[PBEsol] PtPdZn4 [C2/m], (100) surface, 8.1 Å film: work function = 3.94 eV
[r2SCAN] MgCu₂ [P6₃/mmc, hexagonal], (112̄0) face: work function = 3.93 eV
[r2SCAN] RuPtO₄ [P2₁/c, monoclinic], (010) face, 9.0 Å film: work function = 6.37 eV
[r2SCAN] Zr₅Pb₃Se [P6₃/mcm, hexagonal], (0001) face, Zr₃Pb₃ termination above Zr₂Se: work function = 3.79 eV
[r2SCAN] BaNbS₃ [Pm3̄m, cubic], (211) face: work function = 4.60 eV
[r2SCAN] Fe₅Al₃B₂ [P4/mbm, tetragonal], (110) face: work function = 3.98 eV
[PBEsol] Ni₉As₈ [Fm3̄m, cubic], (310) face, no spin: work function = 4.67 eV
[MVS] TiNbPdZn [P4mm, tetragonal], (110) face, 5.9 Å film: work function = 4.00 eV
[LDA] Y₂Ir₃Si₅ [Ibam, orthorhombic], (011) face: work function = 4.45 eV
[r2SCAN] Fe6SnSi [P4/mmm], (101) surface, ending in half a plane of Fe over Fe and SnSi: work function = 4.11 eV
[r2SCAN] Cr₅Se₈ [C2/m, monoclinic], (111̄) face, Se termination above Se, Cr, Cr and 2 Se: work function = 5.44 eV
[HSEsol] YAuCuSi₂ [I4̄m2, tetragonal], (100) face, 12.1 Å film: work function = 4.26 eV